## β-W (111) on top of SnS2 (0001)
r²SCAN+rVV10 results
remark: this method failed a lab check: work of separation
separation work: 3.97 J m⁻²

## Ba2Pt4Sb3As (P-4m2)
r2SCAN meta-GGA results
ε″ (interband, 0.5 eV): 46
ε″ (interband, 0.75 eV): 30
ε″ (interband, 1 eV): 25
ε″ (interband, 1.25 eV): 23
ε″ (interband, 1.5 eV): 17
ε″ (interband, 2 eV): 11